We ran r2SCAN+U+rVV10 on monoclinic MoOI2 (C2/m) and found that its E_hull is 163 meV per atom, its electronic density of states at the Fermi level N(E_F) is 0.12 per eV per atom, its Sommerfeld constant without mass enhancement is 1.16 mJ/(mol K²), its crystal density is 5.63 g/cm³ and its energy of formation including the spin-orbit interaction is -0.850 eV atom⁻¹. We ran r²SCAN on V3CoRh6 (P21/m) and found that its E_hull is 37 meV per atom, its cohesion energy is 5.49 eV atom⁻¹, its electronic density of states at the Fermi level N(E_F) is 0.77 per eV per atom, its Sommerfeld constant without mass enhancement is 18.1 mJ/(mol K²) and its crystal density is 10.37 g/cm³. We ran r²SCAN on rhombohedral La2CuZnO6 (R-3) and found that its E_hull is 46 meV per atom, its cohesion energy is 5.38 eV atom⁻¹, its electronic density of states at the Fermi level N(E_F) is 0.14 per eV per atom, its Sommerfeld constant without mass enhancement is 3.2 mJ/(mol K²) and its crystal density is 7.12 g/cm³. When Fe3Rh2 (P4/mmm) is calculated with r²SCAN, the E_hull is 7 meV per atom, the cohesion energy is 5.19 eV atom⁻¹, the electronic density of states at the Fermi level N(E_F) is 0.52 per eV per atom, the Sommerfeld constant without mass enhancement is 6.10 mJ/(mol K²) and the crystal density is 9.48 g/cm³. We ran r²SCAN on orthorhombic Y3Mg2Ru (Cmmm) and found that its E_hull is 11 meV per atom, its cohesion energy is 3.90 eV atom⁻¹, its electronic density of states at the Fermi level N(E_F) is 0.50 per eV per atom, its Sommerfeld constant without mass enhancement is 7.02 mJ/(mol K²) and its crystal density is 4.63 g/cm³. We ran r²SCAN on Fe5CoGa2 (Pbam) and found that its E_hull is 24 meV per atom, its cohesion energy is 4.35 eV atom⁻¹, its electronic density of states at the Fermi level N(E_F) is 0.37 per eV per atom, its Sommerfeld constant without mass enhancement is 7.04 mJ/(mol K²) and its crystal density is 8.21 g/cm³. When monoclinic Pb2AuNpO8 (C2/m) is calculated with r²SCAN, the E_hull is 85 meV per atom, the cohesion energy is 4.48 eV atom⁻¹, the electronic density of states at the Fermi level N(E_F) is 0.16 per eV per atom, the Sommerfeld constant without mass enhancement is 4.6 mJ/(mol K²), the crystal density is 9.23 g/cm³ and the energy of formation including the spin-orbit interaction is -1.445 eV atom⁻¹. When rhombohedral Ni2Fe3Ti(PO4)6 (R3) is calculated with r2SCAN+U, the E_hull is 40 meV per atom, the electronic density of states at the Fermi level N(E_F) is 0.26 per eV per atom, the Sommerfeld constant without mass enhancement is 22.0 mJ/(mol K²) and the crystal density is 3.49 g/cm³. We ran r²SCAN on Hf5ZnIn3 (P63/mcm) and found that its E_hull is 4 meV per atom, its cohesion energy is 4.74 eV atom⁻¹, its electronic density of states at the Fermi level N(E_F) is 0.60 per eV per atom, its Sommerfeld constant without mass enhancement is 12.78 mJ/(mol K²), its crystal density is 11.52 g/cm³ and its energy of formation including the spin-orbit interaction is -0.244 eV atom⁻¹. When cubic GaTh4Se3 (Pm-3m) is calculated with r2SCAN+rVV10, the E_hull is 0.0 meV per atom, the cohesion energy is 6.05 eV atom⁻¹, the electronic density of states at the Fermi level N(E_F) is 0.77 per eV per atom, the Sommerfeld constant without mass enhancement is 14.40 mJ/(mol K²), the crystal density is 9.65 g/cm³ and the energy of formation including the spin-orbit interaction is -1.480 eV atom⁻¹. We ran r²SCAN on hexagonal Ti4SnBiN2 (P-6m2) and found that its E_hull is 110 meV per atom, its cohesion energy is 5.29 eV atom⁻¹, its electronic density of states at the Fermi level N(E_F) is 0.60 per eV per atom, its Sommerfeld constant without mass enhancement is 11.28 mJ/(mol K²), its crystal density is 7.57 g/cm³ and its energy of formation including the spin-orbit interaction is -1.045 eV atom⁻¹. When monoclinic NbW4 (C2/m) is calculated with r²SCAN, the E_hull is 9 meV per atom, the cohesion energy is 7.71 eV atom⁻¹, the electronic density of states at the Fermi level N(E_F) is 0.37 per eV per atom, the Sommerfeld constant without mass enhancement is 4.30 mJ/(mol K²), the crystal density is 16.94 g/cm³ and the energy of formation including the spin-orbit interaction is -0.039 eV atom⁻¹. We ran r²SCAN on orthorhombic Li2BaP4 (Fddd) and found that its E_hull is 2 meV per atom, its cohesion energy is 3.47 eV atom⁻¹, its electronic density of states at the Fermi level N(E_F) is 0.015 per eV per atom, its Sommerfeld constant without mass enhancement is 0.28 mJ/(mol K²) and its crystal density is 3.18 g/cm³. When WRh2 (Pnma) is calculated with r²SCAN, the E_hull is 0.0 meV per atom, the cohesion energy is 6.55 eV atom⁻¹, the electronic density of states at the Fermi level N(E_F) is 0.49 per eV per atom, the Sommerfeld constant without mass enhancement is 3.42 mJ/(mol K²), the crystal density is 15.1 g/cm³ and the energy of formation including the spin-orbit interaction is -0.255 eV atom⁻¹. When EuI3 (Cmcm) is calculated with r2SCAN+rVV10, the E_hull is 27 meV per atom, the cohesion energy is 3.10 eV atom⁻¹, the electronic density of states at the Fermi level N(E_F) is 1.14 per eV per atom, the Sommerfeld constant without mass enhancement is 10.72 mJ/(mol K²), the crystal density is 5.85 g/cm³ and the energy of formation including the spin-orbit interaction is -1.423 eV atom⁻¹. We ran r2SCAN+rVV10 on orthorhombic Ba2AuAs3 (Fmmm) and found that its E_hull is 79 meV per atom, its cohesion energy is 3.86 eV atom⁻¹, its electronic density of states at the Fermi level N(E_F) is 0.32 per eV per atom, its Sommerfeld constant without mass enhancement is 4.56 mJ/(mol K²), its crystal density is 6.88 g/cm³ and its energy of formation including the spin-orbit interaction is -0.961 eV atom⁻¹.